First-principles data

GGA-PBEsol run on Sc2GeSiO7 (space group Cm) finished: unit-cell volume = 262.8 Å³, number of formula units Z = 2
r²SCAN run on Co₃Pd (space group Pm3̄m) finished: unit-cell volume (Z = 1) = 48.05 Å³
HSE06 run on Sc₃InGa₂Al₄P₁₀ (space group C2) finished: unit-cell volume = 900.0 Å³, number of formula units Z = 2
PET-OMAD-S (machine-learned potential) run on La₈Te (space group P6̄2m) finished: unit-cell volume (Z = 1) = 305.7 Å³, volume per atom = 33.97 Å³
GGA-PBE run on rhombohedral cesium germanium chloride finished: unit-cell volume (hexagonal axes, 15 atoms) = 505.7 Å³
PET-MAD-S 1.6 (machine-learned potential) run on GeSi₃ (space group P3m1) finished: unit-cell volume = 83.09 Å³, number of formula units Z = 1, volume per atom = 20.77 Å³
r²SCAN run on Co₆Zn₅In (space group P2/m) finished: unit-cell volume = 153.6 Å³, number of formula units Z = 1
GGA-PBEsol run on Ru₂FePb (space group Fm3̄m) finished: unit-cell volume (Z = 4) = 243.2 Å³, volume per atom = 15.20 Å³
r²SCAN+D4 run on LiI3 (space group R32) finished: unit-cell volume (hexagonal axes) = 2047 Å³, number of atoms in the cell = 36
GGA-PBEsol run on KB2NbO6 (space group R-3) finished: unit-cell volume (hexagonal axes) = 376.9 Å³, number of formula units Z = 3
PET-OMAD-S (machine-learned potential) run on MgAg₃In₃ (space group R3̄) finished: unit-cell volume (hexagonal axes) = 909.4 Å³, number of atoms in the cell = 42, volume per atom = 21.65 Å³
GGA-PBEsol run on Au3In (space group Pm-3m) finished: unit-cell volume (Z = 1) = 71.74 Å³
r²SCAN run on LiMgPtSn (space group F4̄3m) finished: unit-cell volume (16 atoms) = 266.9 Å³
revTPSS run on RhAl₃ (space group Pm3̄m) finished: unit-cell volume (Z = 1) = 56.93 Å³, volume per atom = 14.23 Å³
PET-OMAD-S (machine-learned potential) run on Ga₂TeS (space group P4/mmm) finished: unit-cell volume = 85.05 Å³, number of formula units Z = 1
r²SCAN run on Ti2V4Al3 (space group C2/m) finished: unit-cell volume = 274.0 Å³, number of formula units Z = 2
GGA-PBE run on Rb₂MgBeF₆ (space group Fm3̄m) finished: unit-cell volume = 505.6 Å³, number of atoms in the cell = 40, volume per atom = 12.64 Å³
PET-OMAD-S (machine-learned potential) run on SnCd₃SSe₃ (space group Fmm2) finished: unit-cell volume (32 atoms) = 721.1 Å³
r²SCANh run on ordered AgGaTe₀.₅S₁.₅ (space group C2) finished: unit-cell volume (16 atoms) = 376.0 Å³, volume per atom = 23.50 Å³
vdW-DF2 run on zinc-blende InSb (space group F-43m) finished: unit-cell volume (Z = 4) = 320.2 Å³
BEEF-vdW run on In₂SbSe (space group C2/m) finished: unit-cell volume (Z = 2) = 226.2 Å³, volume per atom = 28.27 Å³
r²SCAN run on Y₂Zr₃Ge₄ (space group P2₁/c) finished: unit-cell volume = 377.1 Å³, number of atoms in the cell = 18
MACE-MPA-0 (machine-learned potential) run on PrScPt₂Ge₂ (space group C2/m) finished: unit-cell volume = 240.2 Å³, number of formula units Z = 2
AM05 run on ordered TaMoGe₀.₅Si₃.₅ (space group Imm2) finished: unit-cell volume = 335.6 Å³, number of atoms in the cell = 24
r²SCAN run on Ba₁₀Tb₂₀O₃₉(O₂) (space group Pm) finished: unit-cell volume = 1129 Å³, number of atoms in the cell = 71, volume per atom = 15.90 Å³
r²SCAN run on Ti₆MoCu (space group I4/mmm) finished: unit-cell volume (Z = 2) = 257.1 Å³
r²SCAN+SOC run on marcasite iron ditelluride finished: unit-cell volume (Z = 2) = 127.3 Å³
BEEF-vdW run on zinc-blende CuCl (space group F-43m) finished: unit-cell volume = 167.3 Å³, number of formula units Z = 4, volume per atom = 20.91 Å³
SevenNet-0 (machine-learned potential) run on RuIr (space group P6̄m2) finished: unit-cell volume (Z = 1) = 28.51 Å³
GGA-PBE run on HgZnTe2 (space group P-4m2) finished: unit-cell volume = 131.3 Å³, number of atoms in the cell = 4
PET-OMAD-S (machine-learned potential) run on Zr₃Hf₃Ge₂P (space group P6̄2m) finished: unit-cell volume (Z = 1) = 169.1 Å³
r²SCAN run on La2LuZr4S10 (space group Cmcm) finished: unit-cell volume (68 atoms) = 1445 Å³, volume per atom = 21.25 Å³